First-principles data

Compound  Symmetry  Functional  Convex hull distance ΔE$_{hull}$ [meV atom⁻¹]  E$_{coh}$ [eV per atom]  Fermi-level density of states [per eV per atom]  Sommerfeld constant without mass enhancement [mJ/(mol K²)]  ρ$_{calc}$ [g/cm3]  E$_{form}$ (SOC) [eV per atom]
orthorhombic ordered BaSn$_{0.5}$Ge$_{0.5}$  Amm2  r2SCAN meta-GGA  17  3.57  0.25  1.18  5.29  -0.767
tetragonal Ti$_{2}$CuAu  P4/mmm  r2SCAN meta-GGA  50  4.45  0.73  6.88  9.54  -0.303
Mg2RhPt3Si4  P-4m2  r2SCAN meta-GGA  86  5.17  0.32  7.5  8.81  -0.705
YbRhAl  Pnma  r2SCAN meta-GGA  0.0  4.55  0.87  6.18  8.98  -0.891